First-principles data

At the AM05 level, BaAg2HfS4 in I222 shows a volume of the conventional unit cell (16 atoms) of 391.2 Å³ and a volume per atom of 24.45 Å³.
At the vdW-DF2 level, Cu2PbO2 in C2/c, #15 shows a cell volume V (Z = 4) of 353.9 Å³.
At the PET-MAD-S 1.6 (machine-learned potential) level, Ag5Te2Se in C2/c shows a conventional cell volume of 848.8 Å³, a number of atoms in the cell of 32 and a volume per atom of 26.52 Å³.
According to LDA, BaGa2Ge2 in I4/mmm, #139 has a cell volume of 220.0 Å³ and a number of formula units Z of 2.
According to r2SCAN, YTiSi in P4/nmm (remark: doubtful: the cells may be in different spin or electronic states, so their differences needn't come from the stated change) has a unit cell volume (Z = 2) of 124.1 Å³.
According to PBE, TiCoSi in P-62m, #189 has a cell volume of 116.6 Å³, a number of formula units Z of 3 and a volume per atom of 12.96 Å³.
According to r2SCAN, Ag2BiO3 in Pc, #7 has a unit cell volume of 365.2 Å³, a number of atoms in the cell of 24 and a volume per atom of 15.22 Å³.
At the r2SCAN+U level, Mn2AsO6 in P42/mnm shows a conventional cell volume of 173.7 Å³ and a number of atoms in the cell of 18.
According to vdW-DF3-opt2, GeTe2 in P-3m1, #164 has a volume of the conventional unit cell of 82.92 Å³, a number of atoms in the cell of 3 and a volume per atom of 27.64 Å³.
According to r2SCAN, U2Os4Ir2B in I4/mmm, #139 has a conventional cell volume (Z = 2) of 274.9 Å³.
At the r2SCAN level, NaVN2 in I-42d shows a unit-cell volume (16 atoms) of 215.0 Å³.
At the EAM (force field) level, CoNi5 in Cmmm, #65 shows a unit cell volume (12 atoms) of 131.3 Å³ and a volume per atom of 10.94 Å³.
At the r2SCAN+D3(BJ)-ATM level, Rb2AgZrOF5 in I4mm shows a unit cell volume of 355.4 Å³ and a number of atoms in the cell of 20.
At the vdW-DF3-opt1 level, HfIr in Pmma, #51 shows a volume of the conventional unit cell (4 atoms) of 68.83 Å³.
At the r2SCAN+rVV10 level, LaHfSb in I4/mmm, #139 shows a unit cell volume (Z = 4) of 330.6 Å³ and a volume per atom of 27.55 Å³.
At the HISS level, V3Ag2 in I4/mmm, #139 shows a unit-cell volume (Z = 2) of 149.4 Å³.
According to SevenNet-l3i5 (machine-learned potential), Zn2Cd2SSeTe2 in Amm2 has a cell volume of 458.3 Å³ and a number of formula units Z of 2.
At the r2SCAN level, Ti2BSb in P63/mmc shows a unit cell volume of 126.6 Å³, a number of atoms in the cell of 8 and a volume per atom of 15.82 Å³.
According to AM05, Li3Cu2SbO6 in C2/m, #12 has a unit cell volume of 237.3 Å³ and a number of atoms in the cell of 24.
At the PBEsol level, Pt5Ti2Al7 in Cmmm, #65 shows a conventional cell volume of 410.2 Å³ and a number of atoms in the cell of 28.
According to SevenNet-0 (machine-learned potential), BSi2Bi in I-42d has a cell volume V (16 atoms) of 324.7 Å³.
According to r2SCAN, ordered Ga0.25Al0.75As0.5P0.25Sb0.25 in Cm, #8 has a unit cell volume (16 atoms) of 379.8 Å³ and a volume per atom of 23.74 Å³.
According to r2SCAN, Hf2InGa in P4/mmm, #123 has a unit-cell volume of 78.72 Å³ and a number of formula units Z of 1.
According to PBEsol, WMo in P2/m has a unit cell volume of 93.24 Å³ and a number of atoms in the cell of 6.
According to r2SCAN, La2PdAl in P4/mmm has a unit cell volume (Z = 1) of 105.0 Å³.
At the PBEsol level, Au3In2Sb in C2/m shows a unit cell volume of 251.6 Å³ and a number of atoms in the cell of 12.
According to r2SCAN+rVV10, Ta2NiSe4S2 in C2/m, #12 has a volume of the unit cell of 372.4 Å³, a number of formula units Z of 2 and a volume per atom of 20.69 Å³.
At the PET-OMat-S+D3(BJ) (machine-learned potential) level, Li3InN2 in I41/amd shows a unit-cell volume (Z = 8) of 532.6 Å³ and a volume per atom of 11.10 Å³.
According to LDA, ordered Mg0.5Zn0.5O in P3m1, #156 has a volume of the conventional unit cell (8 atoms) of 92.12 Å³ and a volume per atom of 11.52 Å³.
According to PBE, ZnS in P63/mmc has a unit cell volume (Z = 2) of 67.30 Å³.
At the PET-OMAD-S (machine-learned potential) level, K2HfNbO6 in Fm-3m shows a cell volume V of 534.6 Å³, a number of atoms in the cell of 40 and a volume per atom of 13.36 Å³.
At the r2SCAN+rVV10 level, BaPd2S4 in P2_1/m, #11 shows a volume of the conventional unit cell (14 atoms) of 307.6 Å³.